Calculated properties

VCu4 [C2/m] by PET-OMat-S (machine-learned potential) (remark: not the ground state) => ΔEf 0.13 eV atom⁻¹
Hf-Pt-Ni compound HfPtNi2 [P4/mmm] by MS2 (remark: doubtful: it includes the strain energy of another functional's geometry) => ΔEf -0.70 eV atom⁻¹
KYP4O12 [P21] by DFT-r2SCAN => ΔEf -2.66 eV atom⁻¹
barium lanthanum copper selenide (BaLaCuSe4) [I4mm] by DFT-r2SCAN => ΔEf -1.56 eV atom⁻¹
RbLa4As2Te3 [R-3m] by DFT-r2SCAN => ΔEf -1.81 eV atom⁻¹
half-Heusler ZrNiSn [F-43m] by PET-OMat (a learned potential that was trained on PBE), at its own relaxed structure and not DFT's => ΔEf -0.68 eV atom⁻¹
Cr-Fe-Ir compound CrFeIr2 [I-4m2] by DFT-HSE06 => ΔEf -0.01 eV atom⁻¹
Y5PdZn4 [P4/mmm] by DFT-r2SCAN => ΔEf -0.49 eV atom⁻¹
Ba-Au-Al-Sn compound BaAu2AlSn [P4/nmm] by AM05 (remark: doubtful: it includes the strain energy of another functional's geometry) => ΔEf -0.60 eV atom⁻¹
thallium yttrium scandium telluride (Tl2YScTe4) [P2/m] by r2SCAN+rVV10 => ΔEf -1.15 eV atom⁻¹
vanadium gallium sulfide (V2GaS4) [Fd-3m] by DFT-PBEsol (remark: not the ground state) => ΔEf -0.84 eV atom⁻¹
strontium palladium silicide (SrPd3Si) [P4/nmm] by DFT-r2SCAN => ΔEf -0.72 eV atom⁻¹
Ag2ZnSiTe4 [I-42m] by revTPSS => ΔEf -0.05 eV atom⁻¹
Hg2CdZnTe4 [I-42m] by r2SCAN+rVV10 => ΔEf -0.34 eV atom⁻¹
K2Sb2STe2Se [P1] by TPSS (remark: doubtful: it includes the strain energy of another functional's geometry) => ΔEf -0.63 eV atom⁻¹
type-IX clathrate Ba6Ge25 by B3LYP => ΔEf -0.25 eV atom⁻¹